Simulation summary

Q: What does DFT-PBE give for WB<sub>4</sub> (P6<sub>3</sub>/mmc)?
A: The heat of formation is -0.24 eV atom⁻¹.

Task: estimate the rev-vdW-DF2 result for LiBiTe<sub>2</sub> (P-3m1).
Answer: heat of formation -0.52 eV atom⁻¹

Q: What does r2SCAN+rVV10 give for CsLiMoO<sub>4</sub> (R3)?
A: The heat of formation is -2.34 eV atom⁻¹.

Q: What does DFT-PBEsol give for Zr<sub>3</sub>ReIn<sub>2</sub> (P4/mmm)?
A: The heat of formation is -0.33 eV atom⁻¹.

Task: estimate the r2SCAN+rVV10 result for SrMg<sub>2</sub>N<sub>2</sub> (P-3m1).
Answer: heat of formation -0.93 eV atom⁻¹

Q: What does DFT (r2SCAN) give for Ni<sub>3</sub>Fe<sub>3</sub>Se<sub>8</sub> (R-3m)?
A: The heat of formation is -0.37 eV atom⁻¹.

Q: What does DFT (r2SCAN) give for NiIrAlSi (P2<sub>1</sub>) (no spin)?
A: The heat of formation is -0.73 eV atom⁻¹.

Task: estimate the r2SCAN+rVV10 result for CsInSb (P4/nmm).
Answer: heat of formation -0.48 eV atom⁻¹

Task: estimate the DFT (r2SCAN) result for LaBiHI2 (P-3m1).
Answer: heat of formation -1.19 eV atom⁻¹

Q: What does DFT (r2SCAN) give for K<sub>2</sub>Zn(CO<sub>3</sub>)<sub>2</sub> (C2/m)?
A: The heat of formation is -1.75 eV atom⁻¹.

Q: What does HSE06+D3 give for (Br2)(ICl)2 (P-1)?
A: The heat of formation is -0.11 eV atom⁻¹.

Task: estimate the DFT-PBEsol result for CaPt5 (P6/mmm).
Answer: heat of formation -0.50 eV atom⁻¹